Simulation summary

Compound & Space group & Case & Method & Remark & Result \\
\hline
trigonal K$_{3}$ErV$_{2}$O$_{8}$ & - & CB electrons & HSE06 & - & 300 K Seebeck coefficient when doped to 1e+18 carriers per cubic centimeter -613 uV/K; 300 K Seebeck coefficient when doped to 1e+19 carriers per cubic centimeter -415 uV/K; 300 K Seebeck coefficient when doped to 1e+20 carriers per cubic centimeter -225 uV/K; 300 K Seebeck coefficient when doped to 1e+21 carriers per cubic centimeter -79 uV/K \\
ZnBeSe2 & P-4m2 & holes & HSE06+SOC & - & 300 K Seebeck coefficient when doped to 1e+18 carriers per cubic centimeter 408 uV/K; 300 K Seebeck coefficient when doped to 1e+19 carriers per cubic centimeter 230 uV/K; 300 K Seebeck coefficient when doped to 1e+20 carriers per cubic centimeter 119 uV/K; 300 K Seebeck coefficient when doped to 1e+21 carriers per cubic centimeter 43 uV/K \\
sanbornite (BaSi$_{2}$O$_{5}$) & - & CB electrons & r²SCAN+SOC & - & 300 K Seebeck coefficient when doped to 1e+18 carriers per cubic centimeter -403 uV/K; 300 K Seebeck coefficient when doped to 1e+19 carriers per cubic centimeter -212 uV/K; 300 K Seebeck coefficient when doped to 1e+20 carriers per cubic centimeter -69 uV/K \\
Ag$_{3}$GeF$_{7}$ & No. 8 & p-type carriers & r²SCAN+SOC & The undoped crystal's own electrons and holes change the coefficient by 10 μV/K or more up to 10¹⁹ per cm³ at 900 K, and the second set's often at heavier doping and lower temperature too. Those values hang on the gap, and on giving electrons and holes the same relaxation time. r2SCAN usually makes a gap too narrow. HSE06 gives these bands a gap of 2.51 eV; The holes are so heavy that they may hop rather than move in bands, which the calculation assumes & 300 K Seebeck coefficient when doped to 1e+18 carriers per cubic centimeter 744 uV/K; 300 K Seebeck coefficient when doped to 1e+19 carriers per cubic centimeter 545 uV/K; 300 K Seebeck coefficient when doped to 1e+20 carriers per cubic centimeter 349 uV/K; 300 K Seebeck coefficient when doped to 1e+21 carriers per cubic centimeter 161 uV/K \\